Calculated properties

anti-CdI2-type tantalum hemicarbide (double counting: fixed, bands: r2scan, kelvin: 600) was studied in r2SCAN+DMFT at 600 K with a fixed double counting, where its magnetic-ion share of the DMFT DOS at the gap edge where that share is smaller (0 if gapless or if a wide band sets the gap) equals 0.00 %.
Within r2SCAN+U, Ba24Mn7TaO40 (I-4m2) is found to have a theoretical E_g of 0.00 eV.
An Al-for-Ge substitution in magnesium germanium nitride (I-42d) (in equilibrium with the phases into which the crystal would decompose) was studied in r2SCAN with HSE06 band edges (remark: further charges may be stable), where its E_f(q = +3, E_F = E_VBM) equals 2.80 eV, its E_f(q = +2, E_F = E_VBM) equals 2.40 eV, its E_f(q = 0, E_F = E_VBM) equals 1.97 eV and its E_f(q = -1, E_F = E_VBM) equals 2.79 eV.
Rh4TaTi5 (P4/mmm) was studied in r²SCAN, where its zz component of the Ta electric-field-gradient tensor in its principal axis system equals 28.1 ×10²¹ V/m², its electric field gradient asymmetry η at the tantalum nucleus equals 0.00, its magnitude of the Ta quadrupole coupling constant equals 2151 MHz and its highest Ta NQR frequency equals 461 MHz.
Within HSE06 + spin-orbit coupling, Sr2Sb2O2S3 (C2/m) is found to have an intrinsic carrier density at 900 K of 4e+15 cm⁻³.
Within r²SCAN, LaMg3 (Fm-3m) is found to have a B_0 of 38 GPa.
Cu3Mn2Ge (P6_3/mmc) was studied in r²SCAN, where its worst-axis resistivity scaling figure of merit ρ_0 × λ equals 22.5 ×10⁻¹⁶ Ω m².
Within r2SCAN+rVV10, LuO2H2Br (P2_1/m) is found to have an E_above_hull of 0.0 meV atom⁻¹, an E_coh per atom of 4.92 eV/atom and a mass density of 6.61 g/cm³.
La3NTeSe (P2_1/m) was studied in r2SCAN+rVV10 (remark: metallic, and in good metals electrons carry most of the heat), where its B/G equals 1.74, its longitudinal sound velocity v_L equals 3.82 km s⁻¹, its shear-wave speed c_s equals 2.18 km s⁻¹, its Debye-averaged speed of sound equals 2.42 km s⁻¹, its T_Debye equals 231 K and its lower limit of lattice thermal conductivity equals 0.47 W/(m K).
AgAu2Ge (P4/mmm) was studied in r²SCAN, where its imaginary dielectric function ε_2 (interband only) at 0.5 eV equals 28, its imaginary dielectric function ε_2 (interband only) at 0.75 eV equals 39, its imaginary dielectric function ε_2 (interband only) at 1 eV equals 48, its imaginary dielectric function ε_2 (interband only) at 1.25 eV equals 45, its imaginary dielectric function ε_2 (interband only) at 1.5 eV equals 25 and its imaginary dielectric function ε_2 (interband only) at 2 eV equals 20.
Sn2RuMg (Cmcm) was studied in r²SCAN, where its largest atomic magnetic moment equals 0.25 μ_B, its volume magnetization μ_0M equals 0.00 T, its magnitude of the spin polarization at the Fermi level equals 0.00 % and its energy advantage of parallel spin alignment over the best alternative arrangement equals -8 meV per magnetic atom.
Within r2SCAN shifted to the HSE06 gap, Zr3Cu2Na2S8 (C2/m) is found to have a refractive index n at 11° from [100] (λ = 589 nm) of 2.80, a refractive index along the b axis at 589 nm of 3.10 and a principal index of refraction at λ = 589 nm with vibration direction 32° from c of 3.36.